ordered Ga0.2Al0.8N [I-4], at 5 GPa by DFT-r2SCAN => unit cell dimension a 6.894 Å, c-axis length 4.362 Å, theoretical density 3.968 g/cm^3, ⟨dNN⟩ 1.881 Å, min. N–1NN distance 1.873 Å, d_max from N to its first coordination shell 1.942 Å
InRhPr [P-62m] by DFT-r2SCAN => (ρλ)_max (worst transport axis) 24.1 ×10⁻¹⁶ Ω m²
Al2AuZr [P4/mmm] by PET-OMAD-S (machine-learned potential) => volume per atom 17 A^3/atom
RhLi2NaH6 [P-3m1] by DFT-r2SCAN => electric field gradient Vzz at Na -3.12 ×10²¹ V/m², electric field gradient asymmetry η at the sodium nucleus 0.00, magnitude of the Na quadrupole coupling constant 7.84 MHz, max. NQR freq. (Na) 3.92 MHz, electric field gradient Vzz at Li 0.186 ×10²¹ V/m², electric field gradient asymmetry η at the lithium nucleus 0.00
CaSr2Br6 [C2/m] by PET-OMAD-S+D3(BJ) (machine-learned potential) => volume per atom 31 A^3/atom
GaNb4Si [P4/mcc] by DFT-r2SCAN => unscreened free-carrier plasma energy ħω_p 3.51 eV, smallest principal value of unscreened ħω_p 2.96 eV, lowest plasmon frequency 19.43 eV, solar absorptance at zero transmittance 41 %, light transmittance τv of a 10 nm layer 18 %, spectral extent of optical hyperbolicity 0.00 eV
amorphous Zn72In28 oxide by DFT-r2SCAN (remark: a learned potential made the glass) => static dielectric constant 14.0
AlMgC [R-3m] by r2SCAN+rVV10 (remark: metallic, and in good metals electrons carry most of the heat) => Pugh ratio (K/G) 2.16, longitudinal speed of sound 7.99 km s⁻¹, transverse speed of sound 4.28 km s⁻¹, mean acoustic wave velocity 4.78 km s⁻¹, characteristic Debye temperature Θ 595 K, amorphous limit of the lattice thermal conductivity 1.6 W/mK